DFT results

Ti$_4$Hf$_2$C$_5$ in R$\bar{3}$m was studied in PET-OMat-S (machine-learned potential), where its unit cell volume (hexagonal axes, 33 atoms) equals 417.7 Å³.